Simulation summary

compound	symmetry	method	result
MgPt5Si	P4/mmm	r2SCAN	cell volume V (7 atoms) 107.6 Å³; volume per atom 15.37 Å³
B2 NbRu	-	PBE	cell volume V 32.14 Å³; number of formula units Z 1